DFT results

r²SCAN gives Ir3PtSn4 (#14) a magnetic moment per formula unit of 0.00 μB.